We ran r2SCAN+U on Fe2(SeO3)3 [P63/m] (at 600 K) and found that its upper cut-off frequency enclosing 50% of the integrated spectral thermal conductivity κ(ω) for 100 nm grains is 45 cm-1 and its upper cut-off frequency enclosing 90% of the integrated spectral thermal conductivity κ(ω) for 100 nm grains is 156 cm-1.